Simulation summary

Pa$_2$CeTlO$_8$ [I$\bar{4}$m2, No. 119]
functional: r²SCAN
E_above_hull: 46 meV per atom
atomisation energy per atom: 6.72 eV atom⁻¹
DOS at E$_F$: 0.30 per eV per atom
band value of the electronic specific heat coefficient: 8.4 mJ/(mol K²)
calculated density: 9.59 g/cm^3
spin-orbit-corrected formation energy per atom: -3.267 eV atom⁻¹

BaSrAl [I4mm]
functional: r²SCAN
E_above_hull: 78 meV per atom
atomisation energy per atom: 2.58 eV atom⁻¹
DOS at E$_F$: 0.68 per eV per atom
band value of the electronic specific heat coefficient: 4.77 mJ/(mol K²)
calculated density: 3.30 g/cm^3

Mn2Rh3Ir3 [Pmmm]
functional: r²SCAN
E_above_hull: 20 meV per atom
atomisation energy per atom: 5.75 eV atom⁻¹
DOS at E$_F$: 0.94 per eV per atom
band value of the electronic specific heat coefficient: 17.60 mJ/(mol K²)
calculated density: 14.97 g/cm^3
spin-orbit-corrected formation energy per atom: -0.234 eV atom⁻¹

Zr20Si13 [P2/m]
functional: r²SCAN
E_above_hull: 58 meV per atom
atomisation energy per atom: 6.15 eV atom⁻¹
DOS at E$_F$: 0.46 per eV per atom
band value of the electronic specific heat coefficient: 36.0 mJ/(mol K²)
calculated density: 5.76 g/cm^3